Calculated properties

Task: estimate the r2SCAN+rVV10 result for C14H13Cl2NO4 (P-1).
Answer: nitrogen electric field gradient (Vzz) -7.06 ×10²¹ V/m², η of the EFG at N 0.72, magnitude of e²qQ/h at the N site 3.49 MHz and highest N NQR frequency 3.25 MHz

Q: What does DFT-HSE06 give for AlPO4 (P2_1, No. 4) (+1.2% isotropic strain within the (001) plane)?
A: The theoretical direct gap Eg,dir is 7.316 eV, the elastic strain energy is 0.426 meV per atom and the mean in-plane stress σ∥ (positive = tensile) is 0.530 GPa.

Q: What does G₀W₀@r2SCAN, with spin-orbit coupling where it matters, averaged at 300 K give for Sr3BiN (Pm-3m, No. 221) (start: r²SCAN, carriers: holes)?
A: The G₀W₀ mean hole effective mass mh* is 0.20 m0.

Q: What does r2SCAN+rVV10 give for Mo3Te2Se4 (P-6m2, No. 187)?
A: The Mo–Se nearest-neighbor distance is 2.54 Å and the Mo–Te nearest-neighbor distance is 2.69 Å.

Task: estimate the BEEF-vdW result for LiSbS2 (Pnma, No. 62).
Answer: electron band mass 0.48 m0

Q: What does r2SCAN+rVV10 give for SiSb (C2/m, No. 12)?
A: The shear elastic modulus is 19.8 GPa, the E-modulus is 48.1 GPa, the Poisson's ratio ν is 0.21, the volumetric mass density is 4.44 g/cc, the incompressibility K is 18.7 GPa and the A^U is 4.4.

Q: What does r2SCAN+U and HSE06 give for V3W(PO4)6 (P1)?
A: The frequency of the strongest IR mode is 876 cm⁻¹, the integrated molar absorption coefficient of the strongest IR band is 5131 km/mol, the total integrated IR intensity is 61493 km/mol and the max. polar LO freq. is 1268 cm⁻¹.

Q: What does r2SCAN+rVV10 give for C30H40FeN2S6 (P-1, No. 2)?
A: The magnetic moment per atom is 0.00 μB per atom.

Q: What does DFT-r2SCAN give for SrMg2InSn (I4mm, No. 107)?
A: The maximum ρλ over the transport axes is 55.8 ×10⁻¹⁶ Ω m².

Q: What does r2SCAN+rVV10 give for Fm-3m NaF(100) on P63mc CdSe(11-20)?
A: The ideal work of separation (W_sep) is 0.231 J/m^2, the shortest nearest-neighbor distance across the interface is 2.38 Å and the dipole-induced potential shift at the interface is -1.06 eV.

Q: What does r2SCAN+rVV10 give for VAs2 (C2/m, No. 12)?
A: The atomic volume is 15.8 Å^3/atom.

Task: estimate the DFT-PBEsol result for Ga5PBi3Sb (Imm2, No. 44).
Answer: lowest zone-centre optic mode frequency (negative when imaginary) 27.60 cm⁻¹

Q: What does DFT-r2SCAN give for Zr2RhZn (P4/mmm, No. 123)?
A: The reflectance at 450 nm is 45 %, the reflectance at 550 nm is 58 %, the reflectance at 633 nm is 60 % and the reflectance at 650 nm is 60 %.

Task: estimate the DFT-r2SCAN result for CeOs4As12 (Im-3).
Answer: mean Bader charge on cerium atoms 1.68 e, mean Bader charge on osmium atoms -0.14 e and mean Bader charge on arsenic atoms -0.09 e

Task: estimate the DFT-r2SCAN result for TaCuAu2 (P4mm, No. 99).
Answer: Cu–Au nearest-neighbor distance 2.67 Å, Ta–Cu nearest-neighbor distance 2.72 Å and shortest Au–Au distance 2.88 Å

Task: estimate the r2SCAN+rVV10 result for Rb2TbErSe4 (P2/m).
Answer: heat of formation -2.04 eV atom⁻¹

Task: estimate the DFT-PBEsol result for Cr3In (Pm-3n, No. 223).
Answer: atomic volume 13.2 Å^3/atom

Q: What does DFT-r2SCAN give for RuSeS (P2_13, No. 198) (temp. 600 K)?
A: The 50% thermal conductivity accumulation frequency is 92 cm⁻¹ and the 90% thermal conductivity accumulation frequency is 163 cm⁻¹.

Task: estimate the DFT-r2SCAN result for GaAl2P3 (P3m1, No. 156) (under uniaxial strain of -0.8% in the [0001] direction).
Answer: theoretical band gap 1.84 eV

Task: estimate the DFT-HSE06 result for interstitial gold (Au_i) diffusion in rhombohedral LaAlO3 (R-3c, No. 167) (singly negative).
Answer: migration barrier in the (1 -1 2) plane 0.92 eV

Q: What does DFT-r2SCAN give for LaCo2AsN (Cmcm, No. 63)?
A: The shear elastic modulus is 75 GPa and the E-modulus is 192 GPa.

Task: estimate the r2SCAN+rVV10 result for TbHICl (R3m).
Answer: atomic volume 23.1 Å^3/atom

Task: estimate the DFT-r2SCAN result for Fe2CoPd3 (Cmmm).
Answer: fractional change in magnetic moment per fractional change in volume 0.35 and incompressibility K 176 GPa

Task: estimate the r2SCAN+rVV10 result for Tl2TbYS4 (P2/m, No. 10) (remark: 4f levels left out).
Answer: energy above the hull (EAH) 0.0 meV per atom, volumetric mass density 6.31 g/cc and ΔHf (incl. SOC) -1.702 eV atom⁻¹